At the PET-MAD-S 1.6 (machine-learned potential) level, chalcopyrite AgAlSe2 shows a conventional cell volume of 393.5 Å³, a number of atoms in the cell of 16 and a volume per atom of 24.59 Å³.

At the PBEsol level, Ba2CaNbO6 [C2/m] shows a unit cell volume (20 atoms) of 300.2 Å³.

According to r2SCAN, K2FeO4 [P-3m1] has a unit cell volume of 239.3 Å³ and a number of atoms in the cell of 14.

At the PBE+U level, Cr4MnO10 [C2/m] shows a unit cell volume of 799.2 Å³ and a number of atoms in the cell of 60.

At the r2SCAN level, Hf3Pd2CuInSn2 [P3m1] shows a unit cell volume (9 atoms) of 185.2 Å³.

According to r2SCAN, Ca2BN2(N3) [C2/m] has a conventional cell volume of 244.8 Å³ and a number of formula units Z of 2.

At the AM05+U level, InGeS [P4/nmm] shows a volume of the unit cell (6 atoms) of 124.0 Å³ and a volume per atom of 20.66 Å³.

At the PBE level, Sc2ZrO5 [Cmc21] shows a unit-cell volume of 441.5 Å³, a number of formula units Z of 4 and a volume per atom of 13.80 Å³.

At the PET-OMAD-S (machine-learned potential) level, TaN [P63/mmc] shows a unit-cell volume of 42.54 Å³ and a number of formula units Z of 2.

At the PBE+D3(BJ) level, WMoS4 [P-3m1] shows a volume of the conventional unit cell of 208.5 Å³, a number of formula units Z of 2 and a volume per atom of 17.37 Å³.

According to PBE, WCr2B3 [Amm2] has a unit cell volume of 218.3 Å³ and a number of formula units Z of 4.

At the HSE06+D3 level, CsK2Sb [Fm-3m] shows a conventional cell volume of 586.7 Å³ and a number of formula units Z of 4.

At the PET-MAD-S 1.6 (machine-learned potential) level, BaSrTiS4 [P21/m] shows a volume of the conventional unit cell (Z = 2) of 381.8 Å³ and a volume per atom of 27.27 Å³.

According to r2SCAN, YWMoO6 [P312] has a unit cell volume of 115.1 Å³, a number of atoms in the cell of 9 and a volume per atom of 12.79 Å³.

At the r2SCAN+rVV10 level, LiMnO4·3H2O [P63mc] shows a cell volume V (30 atoms) of 261.9 Å³.

According to r2SCAN, Ta2InSe2S2 [Imm2] has a cell volume V of 323.8 Å³ and a number of formula units Z of 2.

According to HSE06, Ag2Pd3Zn [P4/mmm] has a unit-cell volume of 93.50 Å³ and a number of atoms in the cell of 6.

According to PBEsol, ordered Ga0.5Al0.5P0.25As0.75 [Cm] has a volume of the conventional unit cell of 354.0 Å³, a number of atoms in the cell of 16 and a volume per atom of 22.13 Å³.

At the r2SCAN level, MnPd7Ge2 [I4/mmm] shows a conventional cell volume (20 atoms) of 316.2 Å³.

At the r2SCAN+rVV10 level, RbZnSn3 [Cmcm] shows a unit cell volume of 571.2 Å³ and a number of atoms in the cell of 20.

At the PBEsol level, wurtzite GaAs shows a unit cell volume (Z = 2) of 90.64 Å³.

According to HSEsol, BaBeGe2Te6 [P1] has a volume of the unit cell of 314.6 Å³, a number of formula units Z of 1 and a volume per atom of 31.46 Å³.

At the PBEsol level, zircon-type LuVO4 [I41/amd] shows a cell volume (Z = 4) of 304.7 Å³.

At the HSEsol level, AcCuMgS3 [Cmcm] shows a unit cell volume of 471.1 Å³ and a number of formula units Z of 4.